Simulation summary

Compound & Symmetry & Method & Result \\
\hline
LaPdSi₂ & Cmcm, #63 & DFT-r2SCAN & interband ε2 (3 eV) 11; interband ε2 (5 eV) 7.5 \\
Y₄AlTeSe₂ & P2/m, #10 & r2SCAN+rVV10 & interband ε2 (3 eV) 5.8; interband ε2 (5 eV) 7.1 \\
ScMo₆S₈ & R-3, #148 & DFT-r2SCAN & interband ε2 (3 eV) 14; interband ε2 (5 eV) 9.9 \\
TaPd₂Se₃ & P2₁/m, #11 & r2SCAN+rVV10 & interband ε2 (0.5 eV) 34; interband ε2 (0.75 eV) 16; interband ε2 (1 eV) 9.7; interband ε2 (1.25 eV) 7.0; interband ε2 (1.5 eV) 6.9; interband ε2 (2 eV) 11 \\
FeRh2Pt & P4/mmm & DFT-r2SCAN & interband ε2 (0.5 eV) 61; interband ε2 (0.75 eV) 69; interband ε2 (1 eV) 71; interband ε2 (1.25 eV) 61; interband ε2 (1.5 eV) 50; interband ε2 (2 eV) 43 \\
Ta2NiSi & Amm2 & DFT-r2SCAN & interband ε2 (3 eV) 16; interband ε2 (5 eV) 12 \\
Sc₂MgInN & P4/mmm, #123 & DFT-r2SCAN & interband ε2 (0.5 eV) 34; interband ε2 (0.75 eV) 21; interband ε2 (1 eV) 16; interband ε2 (1.25 eV) 17; interband ε2 (1.5 eV) 16; interband ε2 (2 eV) 15 \\
Ba₂RhPtGa₆ & R-3m, #166 & DFT-r2SCAN & interband ε2 (0.5 eV) 48; interband ε2 (0.75 eV) 42; interband ε2 (1 eV) 31; interband ε2 (1.25 eV) 28; interband ε2 (1.5 eV) 28; interband ε2 (2 eV) 20 \\
YAuIn₂ & I4/mmm, #139 & DFT-r2SCAN & interband ε2 (3 eV) 9.3; interband ε2 (5 eV) 6.2 \\
LaPdGeSi & Cmcm, #63 & DFT-r2SCAN & interband ε2 (0.5 eV) 37; interband ε2 (0.75 eV) 29; interband ε2 (1 eV) 23; interband ε2 (1.25 eV) 18; interband ε2 (1.5 eV) 19; interband ε2 (2 eV) 16 \\
Ca₄IrGa₁₂ & Im-3m, #229 & DFT-r2SCAN & interband ε2 (0.5 eV) 93; interband ε2 (0.75 eV) 70; interband ε2 (1 eV) 66; interband ε2 (1.25 eV) 45; interband ε2 (1.5 eV) 28; interband ε2 (2 eV) 18 \\
Rh₂MnGe & P4/mmm, #123 & DFT-r2SCAN & interband ε2 (3 eV) 18; interband ε2 (5 eV) 11 \\